First-principles data

PBEsol predicts that MnMoF6 [P63/mmc] has a cell volume V of 223.0 Å³, a number of formula units Z of 2 and a volume per atom of 13.94 Å³.
r2SCAN+U+rVV10 gives CuTa2F12 [P-1] a cell volume (15 atoms) of 195.6 Å³ and a volume per atom of 13.04 Å³.